Simulation summary

- BaTeF6 (P21/c): r²SCAN shifted to the HSE06 gap n∞ 1.61, electronic dielectric constant 2.60, index of refraction at 589 nm 1.63, long-wavelength birefringence 0.051, double refraction for 589 nm light 0.054, Abbe number (νd) 51
- K3Ba2UO6 (C2/m): r²SCAN+U shifted to the HSE06 gap n∞ 1.82, electronic dielectric constant 3.31, index of refraction at 589 nm 1.85, long-wavelength birefringence 0.061, double refraction for 589 nm light 0.067, Abbe number (νd) 34
- monoclinic Sr4CeHfO8 (P2/m): r²SCAN shifted to the HSE06 gap n∞ 1.89, electronic dielectric constant 3.58, index of refraction at 589 nm 1.92, long-wavelength birefringence 0.047, double refraction for 589 nm light 0.053, Abbe number (νd) 39
- cubic Rb6CdBr8 (Fm-3m): r²SCAN+rVV10 shifted to the HSE06 gap n∞ 1.62, electronic dielectric constant 2.62, index of refraction at 589 nm 1.65, Abbe number (νd) 33, optical absorption edge at 1 μm⁻¹ (direct transitions only) 4.76 eV, calculated excess of the optical onset over the energy gap 0.15 eV